Computed values

Q: What does r2SCAN give for Al₇As₃Sb₄ in R3?
A: The volume of the conventional unit cell (hexagonal axes, 42 atoms) is 1113 Å³.

Task: estimate the PBEsol result for TlBiI4 in Cmmm.
Answer: volume of the conventional unit cell (Z = 2) 552.4 Å³ and volume per atom 46.03 Å³

Q: What does HSE06 give for CuHg₂AlTe₄ in Pmn2₁?
A: The volume of the conventional unit cell (16 atoms) is 499.8 Å³.

Q: What does MACE-MPA-0+D3(BJ) (machine-learned potential) give for K₂LaAlTe₄ in C2/m?
A: The volume of the conventional unit cell is 535.1 Å³, the number of formula units Z is 2 and the volume per atom is 33.44 Å³.

Task: estimate the r2SCAN result for AgPtF₄ in I4/mcm.
Answer: volume of the conventional unit cell (24 atoms) 337.9 Å³ and volume per atom 14.08 Å³

Task: estimate the r2SCAN-L result for 3R-copper(I) aluminate.
Answer: volume of the conventional unit cell (hexagonal axes, 12 atoms) 119.5 Å³

Task: estimate the MS2 result for α-SnS in Pnma.
Answer: volume of the conventional unit cell 191.7 Å³ and number of atoms in the cell 8

Task: estimate the r2SCAN result for CaYMgAl in F-43m.
Answer: volume of the conventional unit cell (16 atoms) 418.9 Å³

Q: What does PBEsol give for K₂Li₂Mg₃H₁₀ in I4/mmm?
A: The volume of the conventional unit cell (Z = 2) is 381.1 Å³.

Task: estimate the PBEsol result for CuGe3As4 in Pmn21.
Answer: volume of the conventional unit cell 358.4 Å³ and number of atoms in the cell 16

Task: estimate the r2SCAN+D3(BJ) result for Ba2Si in Fm-3m.
Answer: volume of the conventional unit cell (12 atoms) 508.4 Å³

Task: estimate the r2SCAN+U result for AuCrO₂ in R-3m.
Answer: volume of the conventional unit cell (hexagonal axes) 144.7 Å³ and number of atoms in the cell 12

Task: estimate the r2SCAN result for Ca3RuCu2 in Cmcm.
Answer: volume of the conventional unit cell (Z = 4) 571.9 Å³

Task: estimate the PBEsol result for MgLu2RhO6 in R-3.
Answer: volume of the conventional unit cell (hexagonal axes, 30 atoms) 342.1 Å³

Task: estimate the LDA result for CaCuAs in P6₃/mmc.
Answer: volume of the conventional unit cell 112.0 Å³, number of atoms in the cell 6 and volume per atom 18.67 Å³

Q: What does MACE-MPA-0 (machine-learned potential) give for lanthanum(III) oxide (La₂O₃) in R-3c?
A: The volume of the conventional unit cell (hexagonal axes, Z = 6) is 535.2 Å³ and the volume per atom is 17.84 Å³.

Task: estimate the LDA result for rhombohedral Bi2Te3 in R-3m.
Answer: volume of the conventional unit cell (hexagonal axes, 15 atoms) 497.4 Å³

Task: estimate the r2SCAN result for Ti₃Fe₉Al₄ in P4/mmm.
Answer: volume of the conventional unit cell (16 atoms) 207.2 Å³

Task: estimate the r2SCAN+rVV10 result for Hg₃CdBr₈ in R-3m.
Answer: volume of the conventional unit cell (hexagonal axes) 1075 Å³ and number of atoms in the cell 36

Task: estimate the PBEsol result for corundum vanadium trioxide.
Answer: volume of the conventional unit cell (hexagonal axes, 30 atoms) 281.9 Å³

Task: estimate the CAM-B3LYP result for Pb₃TeO₄I₂ in Amm2.
Answer: volume of the conventional unit cell 467.5 Å³ and number of atoms in the cell 20

Q: What does rev-vdW-DF2 give for Al₂PCl in P-6m2?
A: The volume of the conventional unit cell (8 atoms) is 239.2 Å³ and the volume per atom is 29.90 Å³.

Task: estimate the r2SCAN+D3(BJ) result for hafnium(IV) sulfide (HfS₂) in R-3m.
Answer: volume of the conventional unit cell (hexagonal axes, Z = 3) 204.0 Å³

Q: What does r2SCAN give for Pb₃V₂O₇ in I4/mmm?
A: The volume of the conventional unit cell is 308.9 Å³ and the number of atoms in the cell is 24.

Task: estimate the TPSS result for ScPb₂BiO₆ in Amm2.
Answer: volume of the conventional unit cell (20 atoms) 297.2 Å³ and volume per atom 14.86 Å³

Q: What does r2SCAN give for Co₄RuBe₂₀Al₄Si in R3m?
A: The volume of the conventional unit cell (hexagonal axes) is 789.3 Å³ and the number of atoms in the cell is 90.

Task: estimate the r2SCAN result for Hf2ZrC3 in P-3m1.
Answer: volume of the conventional unit cell 76.08 Å³ and number of formula units Z 1

Q: What does r2SCAN+rVV10 give for Cu₂HgIn₂S₅ in C222₁?
A: The volume of the conventional unit cell (40 atoms) is 872.0 Å³.

Q: What does SevenNet-l3i5 (machine-learned potential) give for wurtzite indium monoantimonide in P6₃mc?
A: The volume of the conventional unit cell (4 atoms) is 146.3 Å³.

Q: What does PBEsol give for lutetium sesquiselenide (Lu₂Se₃) in Fddd?
A: The volume of the conventional unit cell is 2082 Å³ and the number of formula units Z is 16.

Task: estimate the r2SCAN result for GdGa in Cmcm.
Answer: volume of the conventional unit cell 195.2 Å³ and number of formula units Z 4

Task: estimate the PBEsol result for CsRbBi₂S₄ in C2.
Answer: volume of the conventional unit cell 553.2 Å³, number of formula units Z 2 and volume per atom 34.57 Å³